Calculated properties

We ran PBE on B1 terbium monotelluride and found that its unit cell volume is 236.2 Å³, its number of atoms in the cell is 8 and its volume per atom is 29.53 Å³.

We ran optB88-vdW on tetragonal CaAl2Se4 (I422) and found that its unit cell volume (14 atoms) is 355.6 Å³ and its volume per atom is 25.40 Å³.

When C14 MoBe2 (P63/mmc) is calculated with r²SCAN+rVV10, the unit cell volume is 123.8 Å³, the number of formula units Z is 4 and the volume per atom is 10.32 Å³.

When rhombohedral Li2AgBiCl6 (R3) is calculated with r2SCAN, the unit cell volume (hexagonal axes) is 696.0 Å³, the number of atoms in the cell is 30 and the volume per atom is 23.20 Å³.

We ran r2SCAN on cubic ScGa2 (Fd-3m) and found that its unit cell volume (24 atoms) is 413.3 Å³.

When orthorhombic YScPd2 (Immm) is calculated with PBEsol, the volume of the conventional unit cell is 153.1 Å³, the number of formula units Z is 2 and the volume per atom is 19.14 Å³.

When orthorhombic Cs2Y2Cd2TeSe5 (Amm2) is calculated with PBE, the conventional cell volume (24 atoms) is 826.0 Å³.

When tetragonal CsNi12N4 (P4/mmm) is calculated with r2SCAN, the unit cell volume (Z = 1) is 255.3 Å³ and the volume per atom is 15.02 Å³.